Simulation summary

Sc2Fe2Si2C [C2/m, monoclinic] by r2SCAN => states at the Fermi level 0.36 per eV per atom
Pt3As2 [Ibam, orthorhombic] by r2SCAN => states at the Fermi level 0.26 per eV per atom
Sr2Ag4AuGa3 [P-4m2, tetragonal] by r2SCAN => states at the Fermi level 0.43 per eV per atom
CaCo4B4 [P42/n, tetragonal] by r2SCAN => states at the Fermi level 0.31 per eV per atom
Sc3FeSi3 [C2/m, monoclinic] by r2SCAN => states at the Fermi level 0.46 per eV per atom
Ir2ZnAl8 [C2/m, monoclinic] by r2SCAN => states at the Fermi level 0.22 per eV per atom
Mg2Ag5Au [Pbam] by r2SCAN => states at the Fermi level 0.30 per eV per atom
Ag5ZnAl [Cmcm] by r2SCAN => states at the Fermi level 0.28 per eV per atom
Mg4Pd5Bi [P4/mmm, tetragonal] by r2SCAN => states at the Fermi level 0.36 per eV per atom
Ba8In2Ga [C2/m, monoclinic] by r2SCAN => states at the Fermi level 0.53 per eV per atom
CaFeO3 [P21/c] by r2SCAN+U => states at the Fermi level 0.059 per eV per atom
KAgMnBr5 [C2/c, monoclinic] by r2SCAN+U+rVV10 => states at the Fermi level 0.11 per eV per atom
Y3Sc2S7 [Cm, monoclinic] by r2SCAN => states at the Fermi level 0.13 per eV per atom
K2TlCu2Cl6 [C2/m, monoclinic] by r2SCAN+U+rVV10 => states at the Fermi level 0.50 per eV per atom
SrCu5As2 [Immm, orthorhombic] by r2SCAN => states at the Fermi level 0.30 per eV per atom
LaZr2Rh2 [I4/mmm, tetragonal] by r2SCAN => states at the Fermi level 0.65 per eV per atom
LaRuIrSi2 [I-4m2] by r2SCAN => states at the Fermi level 0.45 per eV per atom
YScGe2 [Pmc21] by r2SCAN => states at the Fermi level 0.43 per eV per atom
Y4Mg3Rh2 [P2/m] by r2SCAN => states at the Fermi level 0.75 per eV per atom
Pt2ZrGa [P63/mmc, hexagonal] by r2SCAN => states at the Fermi level 0.52 per eV per atom
Ti5S8 [C2/m, monoclinic] by r2SCAN => states at the Fermi level 0.39 per eV per atom
NaHg6Tl [P4/mmm, tetragonal] by r2SCAN => states at the Fermi level 0.30 per eV per atom
Ca8InAl2 [Immm, orthorhombic] by r2SCAN => states at the Fermi level 0.38 per eV per atom
CaCuZnGe2 [I-4m2] by r2SCAN => states at the Fermi level 0.19 per eV per atom